Simulation summary

crystal	symmetry	method	result
C₁₂H₁₄Br₂CuN₂	P2₁/c	HSE06	maximum magnitude of the atomic-sphere moment μ(Cu) 0.64 Bohr magnetons
Pb2CrF7	P21/c	HSE06	maximum magnitude of the atomic-sphere moment μ(Cr) 2.41 Bohr magnetons